Al1 Ga1 Hf4 N2 [P-6m2] by r2SCAN => E_form -1.19 eV/atom
Cl2 Cs4 Pd1 Te2 [Cmmm] by r²SCAN+rVV10 => B0 22 GPa